{"compound": "Ca2FeSbO6", "space_group": "P21/c", "system": "(001) surface, ending in Ca2O2 over 2 O, from the bulk band edges", "method": "HSE06 hybrid DFT", "surface ionization energy [eV]": 5.02}
{"compound": "TiSn4O10", "space_group": "P-1", "system": "(012) surface, ending in 5 O over Ti2Sn3, from the bulk band edges", "method": "HSE06 hybrid DFT", "surface ionization energy [eV]": 8.91}
{"compound": "(210) PtPbSe surface", "space_group": "P213", "method": "r2SCAN meta-GGA", "surface ionization energy [eV]": 4.59}
{"compound": "(111) CrMg5S6 surface", "space_group": "C2/m", "system": "Mg2S2 termination above MgCrS2, from the bulk band edges", "method": "r2SCAN meta-GGA", "surface ionization energy [eV]": 3.65}
{"compound": "(100) Cu2SiS3 surface", "space_group": "Cmc21", "system": "CuS termination above SiS, from the bulk band edges", "method": "r2SCAN meta-GGA", "surface ionization energy [eV]": 5.06}
{"compound": "Sb3AsS6", "space_group": "Pmc21", "system": "2D sheet, layer number N = 1", "method": "DFT-LDA", "remark": "doubtful", "surface ionization energy [eV]": 5.85}
{"compound": "(100) SnAu3P7 surface", "space_group": "P21/m", "system": "Au2Sn termination above 2 P, from the bulk band edges", "method": "HSE06 hybrid DFT", "surface ionization energy [eV]": 4.98}
{"compound": "(001) Mg2TeS surface", "space_group": "I-42d", "system": "a half layer of Mg termination above TeS, from the bulk band edges", "method": "r2SCAN+rVV10", "surface ionization energy [eV]": 6.48}
{"compound": "CsTlTeSe2", "space_group": "C2/m", "system": "(010) surface, 5.4 Å film", "method": "r2SCAN+rVV10", "surface ionization energy [eV]": 3.91}
{"compound": "(001) CaTi2O4-type Al2MgO4 surface", "system": "MgO termination above O, from the bulk band edges", "method": "HSE06 hybrid DFT", "surface ionization energy [eV]": 7.44}
{"compound": "Sr5V3O12F", "space_group": "P63/m", "system": "(10-11) surface, ending in half a plane of O over Sr, O, half a plane of O and SrVO, from the bulk band edges", "method": "HSE06 hybrid DFT", "surface ionization energy [eV]": 7.07}
{"compound": "(001) InPS4 surface", "space_group": "I-4", "system": "a half layer of In termination above 2 S, from the bulk band edges", "method": "r2SCAN meta-GGA", "surface ionization energy [eV]": 6.83}
{"compound": "CdTlSb", "system": "(010)-cut slab, about 10 Å thick, with sodium in place of the outermost thallium", "method": "HISS+SOC", "ionization energy [eV]": 4.36}
{"compound": "(100) Ir2NbScSb2 surface", "space_group": "Pmn21", "system": "Ir2NbScSb2 termination above Ir2NbScSb2, from the bulk band edges", "method": "r2SCAN meta-GGA", "surface ionization energy [eV]": 4.17}
{"compound": "In2TeSe", "space_group": "P-6m2", "system": "(0001) surface, ending in Se over In, from the bulk band edges", "method": "r2SCAN+rVV10", "surface ionization energy [eV]": 5.24}
{"compound": "(10-11) CsPbCO3F surface", "space_group": "P-6m2", "system": "2 O termination above C, from the bulk band edges", "method": "r2SCAN meta-GGA", "surface ionization energy [eV]": 5.58}
{"compound": "(101) InIr2Nb2Sb surface", "space_group": "I-42d", "system": "Ir termination above NbSb, from the bulk band edges", "method": "HSE06 hybrid DFT", "surface ionization energy [eV]": 4.55}
{"compound": "(110) Ba3AsN surface", "space_group": "C2/m", "system": "BaAs termination above 2 Ba, from the bulk band edges", "method": "HSE06 hybrid DFT", "surface ionization energy [eV]": 3.02}
{"compound": "Cd4TeSeS2", "space_group": "I-42m", "system": "(001) surface, ending in half a plane of Cd over TeSe, from the bulk band edges", "method": "HSE06 hybrid DFT", "surface ionization energy [eV]": 5.77}
{"compound": "GaF3", "space_group": "R-3c", "system": "(10-14) surface, ending in F over GaF, from the bulk band edges", "method": "r2SCAN meta-GGA", "surface ionization energy [eV]": 12.48}
{"compound": "TlSe-type InGaTe2", "space_group": "I4/mcm", "system": "(100) surface, 12.4 Å film", "method": "HSE06 hybrid DFT", "surface ionization energy [eV]": 5.36}
{"compound": "(100) Zn2BeTe3 surface", "space_group": "Imm2", "system": "10.4 Å thick", "method": "HSE06 hybrid DFT", "surface ionization energy [eV]": 5.72}
{"compound": "Ba4Zr3TiO12", "space_group": "P4/mmm", "system": "(001) surface, ending in BaO over TiO2, from the bulk band edges", "method": "r2SCAN meta-GGA", "surface ionization energy [eV]": 3.42}
{"compound": "(11-20) Nb7TaLi8O24 surface", "space_group": "R3", "system": "a half layer of O termination above a half layer of O and 2 O, from the bulk band edges", "method": "HSE06 hybrid DFT", "surface ionization energy [eV]": 9.23}